B1 Ba1 Bi1 O4 (space group Pnma, #62) was studied in r2SCAN shifted to the HSE06 gap, where its n (E ∥ a, λ = 589 nm) equals 1.96, its refractive index along the b axis at 589 nm equals 2.06 and its n (E ∥ c, λ = 589 nm) equals 1.95.
B8 Hf1 V3 (space group P6/mmm, #191) was studied in DFT-PBEsol, where its E_form equals -0.85 eV/atom.
Within DFT-r2SCAN, Ge1 La2 Sn1 (space group P2₁/m, #11) is found to have a theoretical bandgap energy of 0.00 eV.
Within DFT-r2SCAN, S2 Y1 (space group P2₁/c, #14) (T = 300 K) is found to have a wavenumber below which modes carry 50% of the heat in a polycrystal with 100 nm grains of 82 cm-1 and a wavenumber below which modes carry 90% of the heat in a polycrystal with 100 nm grains of 178 cm-1.